Computed values

Compound & Symmetry & Functional & Result \\
\hline
Li₂Lu₂ON₂ & R-3m, no. 166 & DFT (r2SCAN) & unit-cell volume (hexagonal axes) 240.0 Å³; number of atoms in the cell 21; volume per atom 11.43 Å³ \\
LuCu₄Al₈ & I4/mmm, no. 139 & PET-OMat-S (machine-learned potential) & unit-cell volume 393.6 Å³; number of atoms in the cell 26 \\
HfZrCl₄F₄ & P2, no. 3 & DFT (LDA) & unit-cell volume (10 atoms) 186.7 Å³ \\
ZrTi3S8 & R-3m & DFT (PBEsol) & unit-cell volume (hexagonal axes) 704.9 Å³; number of formula units Z 3 \\
VCuAl2 & P4/mmm & r²SCAN+rVV10 & unit-cell volume 53.68 Å³; number of formula units Z 1 \\
TiOsAs & P31m, no. 157 & DFT (PBEsol) & unit-cell volume (9 atoms) 134.5 Å³ \\
Na₂Mn₂CrO₆ & C2, no. 5 & r²SCAN+U & unit-cell volume (22 atoms) 244.2 Å³ \\
YCo₂As₂ & I4/mmm, no. 139 & DFT (PBEsol) & unit-cell volume 153.1 Å³; number of formula units Z 2; volume per atom 15.31 Å³ \\
Ba₃CaTa₄Ir₄ & I4mm, no. 107 & DFT (PBEsol) & unit-cell volume 612.9 Å³; number of atoms in the cell 24; volume per atom 25.54 Å³ \\
Co₂ZnGa & I4/mmm, no. 139 & DFT (r2SCAN) & unit-cell volume 93.92 Å³; number of atoms in the cell 8 \\
In4AsP3 & Amm2 & r²SCAN+rVV10 & unit-cell volume 417.9 Å³; number of formula units Z 2 \\
TiVSi₂ & Pmc2₁, no. 26 & PET-OMat-S (machine-learned potential) & unit-cell volume 112.0 Å³; number of formula units Z 2; volume per atom 14.00 Å³ \\
zinc-blende GaN & F-43m, no. 216 & DFT (PBE) & unit-cell volume 94.15 Å³; number of formula units Z 4; volume per atom 11.77 Å³ \\
Y₂SnN & P6₃/mmc, no. 194 & PET-OMat-S (machine-learned potential) & unit-cell volume 167.0 Å³; number of atoms in the cell 8; volume per atom 20.88 Å³ \\
CoSnO3 & R-3 & r²SCAN+rVV10 & unit-cell volume (hexagonal axes) 337.2 Å³; number of formula units Z 6 \\
La₂Ni₃Ga₆ & P-62m, no. 189 & DFT (r2SCAN) & unit-cell volume 201.2 Å³; number of formula units Z 1 \\